First-principles data

| Formula | Symmetry | Method | Result |
|---|---|---|---|
| Cs<sub>3</sub>BiO<sub>4</sub> (cesium bismuth oxide) | I-42m | HSE06 hybrid DFT | calculated VBM–CBM gap 3.37 eV |
| intermetallic AcRh(311) slab | Fm-3m | r²SCAN+rVV10 | vacuum work function 2.52 eV |